Computed values

## In4Sn3O12 (No. 1), fluorine substituting for oxygen, site 1a at 0.08 0.59 0.91
DFT-HSE06 results
remark: further charges may be stable
transition level above valence band (+1/0): 2.75 eV
transition level below conduction band (+1/0): 0.00 eV

## Cd2TeSe (No. 122), lithium substituting for cadmium
DFT-HSE06 results
transition level above valence band (0/-1): 0.05 eV
transition level below conduction band (0/-1): 1.42 eV

## Ba2Nb2O7 (No. 36), vacancy on the oxygen sublattice, site 4a at 0 0.3 0.21
DFT-HSE06 results
remark: further charges may be stable
transition level above valence band (+2/+1): 3.55 eV
transition level below conduction band (+2/+1): 0.71 eV

## kyanite-type Al2GeO5, gallium substituting for germanium, site 2i at 0.21 0.7 0.07
r2SCAN with HSE06 band edges results
remark: further charges may be stable
transition level above valence band (0/-1): 1.83 eV
transition level below conduction band (0/-1): 4.20 eV

## CaF2 (No. 225), sodium substituting for calcium adjacent to oxygen substituting for fluorine
DFT-HSE06 results
remark: the host may rearrange around Na_Ca–O_F(+1); the host may rearrange around Na_Ca–O_F(0)
transition level above valence band (+1/0): 1.78 eV
transition level below conduction band (+1/0): 7.67 eV

## Y3ONS2 (No. 12), vacancy on the sulfur sublattice, site 4i at 0.22 0 0.15
DFT-HSE06 results
remark: further charges may be stable
transition level above valence band (+2/+1): 1.56 eV
transition level below conduction band (+2/+1): 1.68 eV
transition level above valence band (+1/0): 2.51 eV
transition level below conduction band (+1/0): 0.73 eV

## MgHgO2 (No. 166), iron substituting for magnesium
DFT-HSE06 results
transition level above valence band (+1/0): 2.79 eV
transition level below conduction band (+1/0): 0.43 eV

## ZnS (No. 156), lithium substituting for zinc, site 1b at 1/3 2/3 0.13
r2SCAN with HSE06 band edges results
remark: further charges may be stable
transition level above valence band (0/-1): 0.42 eV
transition level below conduction band (0/-1): 2.96 eV
expt.: ZnS (phase not stated): defect level above the valence band = 150 meV (for Li, acceptor)

## MgHgSn2As4 (I-4), Li on Hg's site
DFT-HSE06 results
transition level above valence band (0/-1): 0.01 eV
transition level below conduction band (0/-1): 0.44 eV

## Sc11Nb3O24 (No. 1), zirconium substituting for scandium, site 1a at 0.18 0.36 0.88
r2SCAN with HSE06 band edges results
transition level above valence band (+1/0): 3.94 eV
transition level below conduction band (+1/0): 0.86 eV

## Ge(SeO3)2 (No. 14), carbon substituting for oxygen, site 4e at 0.28 0.16 0.98
r2SCAN with HSE06 band edges results
transition level above valence band (-1/-2): 4.03 eV
transition level below conduction band (-1/-2): 1.80 eV

## MgCd4Te5 (R3m), N on Te's site, site 3a at 0 0 0.35
DFT-HSE06 results
transition level above valence band (0/-1): 0.09 eV
transition level below conduction band (0/-1): 1.69 eV

## Y4C7 (No. 14), aluminum substituting for carbon, site 4e at 0.3 0.65 0.24
r2SCAN with HSE06 band edges results
transition level above valence band (0/-1): 0.33 eV
transition level below conduction band (0/-1): 0.85 eV

## kesterite-type Cu2ZnSnSe4, aluminum substituting for zinc
DFT-HSE06 results
transition level above valence band (+1/0): 0.99 eV
transition level below conduction band (+1/0): 0.00 eV

## Cu3PSe2S2 (Pmn21), N on Se's site, site 2a at 0 0.14 0.61
r2SCAN with HSE06 band edges results
transition level above valence band (0/-1): 0.06 eV
transition level below conduction band (0/-1): 1.51 eV

## polar orthorhombic HfO2 (No. 29), zirconium substituting for hafnium adjacent to a vacancy on the hafnium sublattice
DFT-HSE06 results
remark: Zr_Hf–v_Hf(0) has rearranged away from the named sites; the host may rearrange around Zr_Hf–v_Hf(0); the host may rearrange around Zr_Hf–v_Hf(-1); Zr_Hf–v_Hf can rearrange into a lower defect
transition level above valence band (0/-1): 1.60 eV
transition level below conduction band (0/-1): 4.49 eV

## CaMg2Bi2 (P-3m1), interstitial Mg
r2SCAN+rVV10 with HSE06 band edges results
remark: further charges may be stable
transition level above valence band (+2/+1): 0.45 eV
transition level below conduction band (+2/+1): 0.67 eV
transition level above valence band (+1/0): 0.72 eV
transition level below conduction band (+1/0): 0.39 eV

## Na2Cu2ZrS4 (C2/m), Al on Zr's site
r2SCAN with HSE06 band edges results
transition level above valence band (0/-1): 0.07 eV
transition level below conduction band (0/-1): 0.67 eV

## SrB2S4 (P21/c), Cl on S's site, site 4e at 0.27 0.01 0.86
r2SCAN with HSE06 band edges results
remark: further charges may be stable
transition level above valence band (+1/-1): 2.06 eV
transition level below conduction band (+1/-1): 1.76 eV

## ZrF4 (No. 14), vacancy on the fluorine sublattice, site 4e at 0.14 0.66 0.52
r2SCAN with HSE06 band edges results
transition level above valence band (+1/0): 6.98 eV
transition level below conduction band (+1/0): 0.87 eV

## Mg2GeO4 (Pnma), Ge vacancy
r2SCAN with HSE06 band edges results
remark: further charges may be stable
transition level above valence band (+2/+1): 1.12 eV
transition level below conduction band (+2/+1): 4.35 eV
transition level above valence band (+1/0): 2.27 eV
transition level below conduction band (+1/0): 3.20 eV
transition level above valence band (0/-2): 3.01 eV
transition level below conduction band (0/-2): 2.46 eV

## Ge4Te3Se (No. 160), fluorine substituting for tellurium
r2SCAN+rVV10 with HSE06 band edges results
transition level above valence band (0/-1): 0.00 eV
transition level below conduction band (0/-1): 0.48 eV

## C16H12N2O8 (No. 2), vacancy on the hydrogen sublattice, site 2i at 0.24 0.62 0.99
DFT-HSE06 results
transition level above valence band (+1/0): 2.33 eV
transition level below conduction band (+1/0): 0.91 eV

## Sr2In2O5 (No. 12), native indium interstitial
DD-RSH-CAM results
remark: further charges may be stable
transition level above valence band (+3/+1): 3.74 eV
transition level below conduction band (+3/+1): 0.44 eV
transition level above valence band (+1/0): 4.15 eV
transition level below conduction band (+1/0): 0.02 eV